compound & symmetry & case & functional & remark & result & experiment \\
\hline
PoBiBr & P3m1 & - & rev-vdW-DF2 & - & bulk modulus 25 GPa & - \\
MnRu5Al6 & Immm & - & r2SCAN & - & distance between the nearest ruthenium and aluminum atoms 2.51 Å; distance between the nearest manganese and aluminum atoms 2.68 Å & - \\
Ba2MgGa2 & C2/m & - & r2SCAN & - & Ga–Ga nearest-neighbor distance 2.46 Å; distance between the nearest magnesium and gallium atoms 2.87 Å; distance between the nearest barium and magnesium atoms 3.41 Å; distance between the nearest barium and gallium atoms 3.47 Å & - \\
ScPdNiGa & F$\bar{4}$3m, #216 & neutral scandium antisite on the palladium site (Sc$_\text{Pd}$), 32-atom cell & r2SCAN & - & near-Fermi-level density of states (DOS, window half-width ≈ 0.4 eV) 0.587 states/eV per atom & - \\
hexagonal WSe$_{2}$ (0001) deposited on orthorhombic BaPdS$_{2}$ (010) & - & - & r²SCAN+rVV10 & - & work of separation per unit area 0.423 J/m^2; shortest distance across the interface 3.43 Å; interface dipole Δ 0.594 eV & - \\
K$_{2}$BaCdBr$_{6}$ & R3, #146 & - & r²SCAN+rVV10 & - & electron mass m* in the basal (ab) plane 0.52 mₑ; electron effective mass along c 0.49 mₑ & - \\
cubic YP (100)/tetragonal PbTiO$_{3}$ (100) & - & - & r²SCAN+rVV10 with HSE06 band edges & this method failed a lab check: a barrier's change between two metals on one substrate & Φ$_{Bn}$ 0.396 eV; Φ$_{Bp}$ 2.46 eV & - \\
N-niobium pentoxide & - & +2% biaxial strain in the (001) plane, other dimensions held & r²SCAN+SOC & - & calculated E$_{g}$^dir 2.583 eV & unstrained Nb2O5 (orthorhombic, Pbam): band gap = 3.5 eV \\
fluorite-type cobalt disilicide & Fm$\bar{3}$m, #225 & -1% biaxial strain in the (111) plane & r2SCAN & - & near-Fermi-level density of states (DOS, window half-width ≈ 0.2 eV) 0.322 states/eV per atom; ⟨v$_{F}$⟩ 7.818 10⁵ m/s; free-carrier plasma energy averaged over all directions 6.615 eV; in-plane Drude plasma frequency 6.646 eV; free-carrier plasma energy in the c direction 6.553 eV; ρ$_{0λ}$ averaged over transport directions 9.262 10⁻¹⁶ Ω m² & unstrained CoSi2 (Fm-3m): plasma energy = 5.8 eV (optical) \\
CsHo$_{2}$Ag$_{3}$Te$_{5}$ & Cmcm, #63 & - & r²SCAN+rVV10 & - & G 19.8 GPa; tensile modulus 50.9 GPa; Poisson's ratio 0.28; ρ 7.02 g cm⁻³; modulus of hydrostatic compression 39.0 GPa; universal anisotropy 0.29 & - \\
La(SeO$_{3}$)F & P2$_{1}$/c, #14 & - & r2SCAN & - & La 5d orbital occupancy per atom 1.0; mean energy of the filled lanthanum 5d states measured from the valence band edge -3.23 eV; La 4f orbital occupancy per atom 0.2; mean energy of the filled lanthanum 4f states measured from the valence band edge -2.27 eV; Se 4p orbital occupancy per atom 2.1; mean energy of the filled selenium 4p states measured from the valence band edge -4.50 eV & - \\
Co$_{3}$Al$_{3}$Si & R$\bar{3}$m, #166 & - & PBEsol & - & bulk modulus 173 GPa & - \\
cubic AuZn (110) deposited on tetragonal AgInSe$_{2}$ (101) & - & - & r²SCAN+rVV10 & - & shortest distance across the interface 2.51 Å; interface dipole Δ 0.06 eV & - \\
Ti$_{3}$GaC & Cmcm, #63 & -0.8% uniaxial strain along [001] & MACE-MPA-0 (machine-learned potential) & - & frequency of the lowest Γ-point optical mode (negative values denote imaginary frequencies) 116.4 cm^-1 & - \\
Ba$_{3}$Mg$_{3}$AsP$_{2}$H$_{3}$ & R3, #146 & - & r2SCAN & - & frequency of the lowest Γ-point optical mode (negative values denote imaginary frequencies) 69.49 cm^-1 & - \\
MgInSb & Pnma, #62 & at 300 K & r²SCAN+rVV10 & - & frequency at 50% cumulative lattice thermal conductivity for 100 nm grains 33 cm^-1; frequency at 90% cumulative lattice thermal conductivity for 100 nm grains 113 cm^-1 & - \\
Pd2CuAu2 & C2/m & - & r2SCAN & - & density of states at the Fermi level 0.33 per eV per atom & - \\
glaserite-type Na$_{3}$Fe(PO$_{4}$)$_{2}$ & - & - & r²SCAN+U & - & calculated E$_{g}$ 2.7 eV & - \\
AgNb$_{6}$Se$_{8}$ & P$\bar{3}$, #147 & - & r2SCAN & - & atomic volume 20 Å3/atom & - \\
AcNiTcO$_{6}$ & P312, #149 & - & HSE06 & - & calculated E$_{g}$ 1.3 eV & - \\
CrMnRuGe & F$\bar{4}$3m, #216 & - & r2SCAN & - & real part of the dielectric function at 633 nm 13; imaginary relative permittivity (2nk) at 633 nm 19 & - \\
AlAsO$_{4}$ (aluminum arsenate) & I4$_{1}$md, #109 & temperature: 300, grain: 20 & Boltzmann equation in r²SCAN & - & average κ$_{L}$ at 300 K (BTE, r2SCAN) 28.04 W m-1 K-1; minimum principal component of κ$_{ph}$(300 K) from the BTE at the r²SCAN level 26.40 W m-1 K-1; lattice thermal conductivity anisotropy ratio κ$_{max}$/κ$_{min}$ at 300 K (BTE, r2SCAN) 1.19; mean ratio of phonon line width to phonon frequency at 300 K (DFT-BTE, r2SCAN) 0.84 %; Wigner coherence term as a fraction of the total lattice thermal conductivity at 300 K (r2SCAN, Boltzmann transport) 1.74 %; isotropically averaged lattice contribution to the thermal conductivity for a crystallite size of 20 nm at 300 K (DFT, r2SCAN) 8.1 W m-1 K-1 & - \\
LaYSc$_{2}$ & Fm$\bar{3}$m, #225 & - & r2SCAN & - & bare plasma frequency ω$_{pl}$ 3.71 eV; rms electron group velocity at E$_{F}$ 3.69 ×10⁵ m/s; electrical resistivity times electron MFP 13.5 ×10⁻¹⁶ Ω m² & - \\
CuGa$_{3}$Sb$_{2}$Se$_{2}$ & P$\bar{4}$m2, #115 & - & PET-OMat-S (machine-learned potential) & - & frequency of the lowest Γ-point optical mode (negative values denote imaginary frequencies) 43.67 cm^-1 & - \\
NaSi & C2/c & - & HSE06 + SOC & - & undoped electrical conductivity over relaxation time along the best-conducting direction at 900 K 0.00091 ×10¹⁸ per Ω m s; undoped σ/τ along the second-best conducting axis at 900 K 0.00059 ×10¹⁸ per Ω m s; undoped conductivity-to-relaxation-time ratio in the third most conductive principal direction at 900 K 0.00030 ×10¹⁸ per Ω m s & - \\
SrCa4P8 & C2/m & C on P's site, site 4i at 0.45 0 0.34, in the growth that favours it most & r²SCAN with HSE06 band edges & - & formation energy (E$_{F}$ = E$_{g}$/2) 3.01 eV & - \\
Hf$_{2}$Te & P$\bar{3}$m1, #164 & - & r²SCAN+D4 & - & ρ 11.38 g cm⁻³; ΔE vs. competing phases 173 meV/atom; electronic density of states at the Fermi level N(E$_{F}$) 0.37 per eV per atom & - \\
ZnAlPSe & R3m, #160 & - & r²SCAN+rVV10 & - & ρ 3.93 g cm⁻³; E$_{coh}$ per atom 3.68 eV/atom & - \\
β-lithium phosphate & Pmn2$_{1}$, #31 & at 600 K & r2SCAN & - & intragrain lattice thermal conductivity along a for a grain size of 100 nm 5.7 W m-1 K-1; intragranular κ$_{lat}$ along the b axis (grain size 100 nm) 4.5 W m-1 K-1; phonon thermal conductivity in the c direction inside one 100 nm grain 6.9 W m-1 K-1 & - \\
Ni$_{3}$VTe$_{4}$ & P$\bar{4}$3m, #215 & - & r2SCAN & - & reflectivity at 450 nm 42 %; reflectivity at 550 nm 36 %; reflectivity at 633 nm 49 %; reflectivity at 650 nm 49 % & - \\
TiNb$_{3}$C$_{2}$As$_{2}$ & P3m1, #156 & - & PET-MAD-S 1.6 (machine-learned potential) & - & frequency of the lowest Γ-point optical mode (negative values denote imaginary frequencies) 107.7 cm^-1 & - \\
KAgFe$_{2}$O$_{4}$ & P$\bar{3}$m1, #164 & temperature: 300 & Boltzmann equation in PET-OMat, on a structure that the potential relaxed and DFT didn't & - & average phonon thermal conductivity at 300 K from Boltzmann transport with an ML potential 9.42 W m-1 K-1; κ$_{L}$ along the highest-κ$_{L}$ direction (BTE, MLIP, 300 K) 11.30 W m-1 K-1; lattice contribution to the thermal conductivity at 300 K, minimized over direction (Boltzmann equation, ML interatomic potential) 5.65 W m-1 K-1; ratio of κ$_{L}$ along the most conductive direction to that along the least conductive at 300 K (Boltzmann transport, ML interatomic potential) 2.00; directionally averaged lattice thermal conductivity κ$_{L}$ of the isotopically pure crystal at 300 K from the phonon BTE with an ML potential 9.54 W m-1 K-1; MLIP-predicted mean relative line width of the phonon modes at 300 K from the Peierls-Boltzmann equation 2.71 % & - \\